Calculated properties

monoclinic Rb3S3V in P21/c / r2SCAN+rVV10 / magnetic moment 0.00 μB per formula unit
orthorhombic NiO3Y / HSE / total spin moment per formula unit 1.0 μB
monoclinic Au2NiPt in P2/m / GGA-PBEsol / net magnetic moment 0.38 μB/formula unit
monoclinic I4LiY in P2/m / r2SCAN+rVV10 / net moment per formula unit 0.00 μB
hexagonal CuPSr in P63/mmc / r²SCAN / total magnetic moment per formula unit 0.00 μB
alpha-MnMoO4 in C2/m / vdW-DF-cx (remark: in its own antiferromagnetic order) / total spin moment per formula unit 0.00 μB
monoclinic BrCl3Mn2 in P21 / r2SCAN+U / net moment 0.00 μB/formula unit
TaWCr3Fe in P-3m1 / GGA-PBE / total magnetic moment per formula unit 0.00 μB